{"formula": "Ag3Zn4", "sg": "Immm", "xc": "r2SCAN meta-GGA", "Ag 4d electron count per atom (filled states)": 9.9, "mean energy of the filled silver 4d states measured from the Fermi level [eV]": -5.49, "Zn 3d electron count per atom (filled states)": 10, "mean energy of the filled zinc 3d states measured from the Fermi level [eV]": -7.91}
{"formula": "SiAt4O12", "sg": "P-1", "xc": "r2SCAN meta-GGA", "formation energy relative to the convex hull [meV atom⁻¹]": 100, "ρ_calc [g/cc]": 7.34, "formation energy with SOC [eV atom⁻¹]": -0.576}
{"formula": "BaMo3Te3", "sg": "P63/m", "xc": "r2SCAN+rVV10", "mean atomic volume [Å³/atom]": 25.9}
{"formula": "Sc2InGaN4", "sg": "P3m1", "case": "-0.8% uniaxial strain along [0001]", "xc": "optB88-vdW", "energy difference ΔE with respect to the unstrained lattice [meV atom⁻¹]": 0.305, "uniaxial tensile stress (negative in compression) [GPa]": -0.750}
{"formula": "Ca2CdAs2", "sg": "Cmc2_1", "xc": "r2SCAN+rVV10", "average atomic basin volume of calcium from Bader analysis [Å^3]": 14.7, "average atomic basin volume of cadmium from Bader analysis [Å^3]": 21.9, "average atomic basin volume of arsenic from Bader analysis [Å^3]": 37.0}
{"formula": "yttrium carbodiimide", "sg": "R-3c", "xc": "HSE06 hybrid DFT", "computed minimum vertical gap between the valence and conduction bands [eV]": 5.34, "computed band gap including spin-orbit coupling [eV]": 5.25, "ρ_calc [g/cc]": 2.77, "energy above the lowest-energy combination of other phases [meV atom⁻¹]": -177}
{"formula": "MgY2HfO6", "sg": "R-3", "xc": "HSE06 hybrid DFT", "enthalpy of formation [eV atom⁻¹]": -3.51}
{"formula": "zero-dimensional perovskite tetracesium lead hexabromide", "sg": "R-3c", "xc": "r2SCAN+D4", "remark": "the highest of several in any direction", "ω_LO(Γ) [cm^-1]": 128}
{"formula": "magnesium telluride", "sg": "F-43m", "measured": "MgTe (phase not stated): formation enthalpy -209.3 kJ/mol (298.15 K)", "xc": "HSE06+D3", "enthalpy of formation [eV atom⁻¹]": -0.97}
{"formula": "Ti8Ni3Ru", "sg": "P4/mmm", "xc": "r2SCAN meta-GGA", "product of resistivity and electron mean free path along the least favourable axis [×10⁻¹⁶ Ω m²]": 24.1}
{"formula": "Fe2NiAuN", "sg": "P4/mmm", "xc": "r2SCAN meta-GGA", "imaginary part of the interband dielectric function at 3 eV": 13, "imaginary part of the interband dielectric function at 5 eV": 10}
{"formula": "Cr7Ga3", "sg": "C2/m", "xc": "TASK", "remark": "doubtful", "mean density of states in a window of roughly ±0.2 eV centred on E_F [states/eV per atom]": 0.376, "spin polarisation of the electronic states near the Fermi level [%]": -4.69, "largest local spin magnetic moment μ_spin [Bohr magnetons]": 3.605}
{"formula": "Nb2MoSb", "sg": "Ama2", "xc": "r2SCAN meta-GGA", "product of resistivity and electron mean free path along the least favourable axis [×10⁻¹⁶ Ω m²]": 15.7}
{"formula": "Ca3AlP3", "sg": "Pnma", "case": "Vac_Ca center, site 4c at 0.35 0.25 0.0", "xc": "r2SCAN with HSE06 band edges", "(-1/-2) double acceptor level above the valence band [eV]": 0.50, "(-1/-2) double acceptor level below the conduction band [eV]": 1.06}
{"formula": "In8IrO8", "sg": "Fm-3m", "xc": "r2SCAN meta-GGA", "ħω_p [eV]": 0.99, "r.m.s. Fermi speed [×10⁵ m/s]": 1.03, "ρ_0 × λ [×10⁻¹⁶ Ω m²]": 58.9, "degree of transport spin polarisation [%]": -100}
{"formula": "barium indate", "sg": "P4/mmm", "xc": "r2SCAN + spin-orbit coupling", "remark": "The undoped crystal's own electrons and holes change the coefficient by 10 μV/K or more up to 10¹⁸ per cm³ at 600 K and up to 10¹⁹ at 900 K, and the second set's often at heavier doping and lower temperature too. Those values, of which some even have their sign reversed, hang on the gap, and on giving electrons and holes the same relaxation time. r2SCAN usually makes a gap too narrow. HSE06 gives these bands a gap of 1.45 eV", "thermopower S (undoped, T = 600 K) [μV/K]": -356, "thermopower S (undoped, T = 900 K) [μV/K]": -250}
{"formula": "Rb3LaF6", "sg": "P2_1/c", "case": "(010) slab", "xc": "r2SCAN meta-GGA", "specific surface energy [J m-2]": 0.28}
{"formula": "ZnBeS2", "sg": "R3m", "xc": "r2SCAN + spin-orbit coupling", "r²SCAN energy gap with spin-orbit interaction [eV]": 3.27}
{"formula": "Ba2ZnBi2", "sg": "Ibam", "case": "Bi_i center, in the growth that favours it most", "xc": "r2SCAN+rVV10 with HSE06 band edges", "defect formation energy ΔH_D,q (q = 0, E_F = E_V) [eV]": 1.96, "defect formation energy ΔH_D,q (q = -1, E_F = E_V) [eV]": 1.97}
{"formula": "Pm-3m SrZrO3(100) on P63/mmc CuScO2(11-20)", "xc": "r2SCAN+rVV10", "W_sep [J m-2]": 2.04, "smallest cross-interface atomic separation [Å]": 2.17, "interfacial dipole shift [eV]": 0.107}
{"formula": "BeCN2", "sg": "I-42d", "case": "interstitial Cu", "xc": "r2SCAN with HSE06 band edges", "number of unpaired electrons in the +2 charge state": 1, "number of unpaired electrons in the +1 charge state": 0.00, "number of unpaired electrons in the -1 charge state": 0.00, "number of unpaired electrons in the -2 charge state": 1, "number of unpaired electrons in the -3 charge state": 0.00}
{"formula": "Ga3AlN4", "sg": "Cm", "case": "Ga vacancy, site 2a at 0.25 0 0.58", "xc": "r2SCAN with HSE06 band edges", "spectral width of the emission at T = 300 K (e⁻ capture, initial q = 0) [eV]": 0.42}
{"formula": "RbB18N18(N3)", "sg": "Pm", "xc": "r2SCAN meta-GGA", "total magnetic moment per atom [Bohr magnetons per atom]": 0.00}
{"formula": "Zr3Au2In", "sg": "P4/mmm", "xc": "r2SCAN meta-GGA", "elastic shear modulus [GPa]": 39.6, "Young's modulus E [GPa]": 107, "Poisson's coefficient ν": 0.34, "ρ_calc [g/cc]": 10.6, "bulk modulus under hydrostatic loading [GPa]": 111}
{"formula": "Cu12MgAl3S16", "sg": "I-43m", "xc": "r2SCAN meta-GGA", "spectral width of the transparent region above the lowest plasmon frequency [eV]": 0.00, "width of the hyperbolic energy window [eV]": 0.00, "C* (CIE L*C*h)": 40, "lightness in CIE L*a*b* colour space": 40, "CIELAB a*": 32, "b* (yellowness/blueness)": 24}
{"formula": "In3AlAsSb3", "sg": "P3m1", "xc": "WC", "remark": "doubtful: it includes the strain energy of another functional's geometry", "enthalpy of formation [eV atom⁻¹]": -0.10}
{"formula": "Hf2CoIrBi2", "sg": "Pm", "xc": "r2SCAN shifted to the HSE06 gap + spin-orbit coupling", "computed energy difference ΔE (absorption onset minus band gap) [eV]": 0.00, "threshold energy for direct absorption of 10 per micrometer [eV]": 1.92, "optical absorption coefficient for vertical transitions at a wavelength of 589 nm [per μm]": 17, "η_max of an ideal 0.5 μm thick solar cell (direct transitions only) [%]": 23.1}
{"formula": "MgTi4N5", "sg": "Immm", "xc": "PBEsol+DMFT at 600 K, paramagnetic", "mass renormalisation factor within DMFT": 1.17, "electronic specific heat coefficient γ per formula unit from dynamical mean-field theory [mJ/(mol K²)]": 8.5, "instantaneous on-site magnetic moment m_inst (DMFT) [Bohr magnetons]": 1.406, "DMFT persistent local moment [Bohr magnetons]": 0.08, "E_g (DMFT, paramagnetic) [eV]": 0.0}
{"formula": "BiAlSb2S6", "sg": "R3m", "xc": "PET-OMAD-S+D3(BJ) (machine-learned potential)", "enthalpy of formation [eV atom⁻¹]": -0.57}
{"formula": "LaTi0.75Cr0.25O3", "sg": "Pnma", "case": "random alloy", "xc": "r2SCAN+U", "average magnitude of the local Ti spin moment (atomic spheres) [Bohr magnetons]": 0.62, "average magnitude of the local Cr spin moment (atomic spheres) [Bohr magnetons]": 2.38}
{"formula": "Na2Gd2MgSi4O12F2", "sg": "P21/c", "xc": "r2SCAN shifted to the HSE06 gap", "threshold energy for direct absorption of 1 per micrometer [eV]": 7.00, "computed energy difference ΔE (absorption onset minus band gap) [eV]": 0.09, "threshold energy for direct absorption of 10 per micrometer [eV]": 8.54, "optical absorption coefficient for vertical transitions at a wavelength of 589 nm [per μm]": 0.00, "η_max of an ideal 0.5 μm thick solar cell (direct transitions only) [%]": 0.0}
{"formula": "Ac5Te7", "sg": "C2/m", "case": "(001) slab", "xc": "r2SCAN+rVV10", "specific surface energy [J m-2]": 0.53}